Computed values

Compound	Symmetry	Method	Hole conductivity effective mass (HSE06 bands) [m_e]
BeGeN2	Pna21	a thermal average over PBEsol's bands (fitted to HSE06's, with spin-orbit coupling)	1.248
Y2TeSe2	Immm	a thermal average over PBEsol's bands (fitted to HSE06's, with spin-orbit coupling)	0.408